DFT results

DFT-r2SCAN predicts that N2OSc6 (C2/m) has a field gradient Vzz (O) of -0.42 ×10²¹ V/m², a field gradient's asymmetry (O) of 0.86, a quadrupole coupling size (O) of 0.257 MHz, a highest NQR line (O) of 0.069 MHz, a field gradient Vzz (N) of 0.54 ×10²¹ V/m² and a field gradient's asymmetry (N) of 0.46.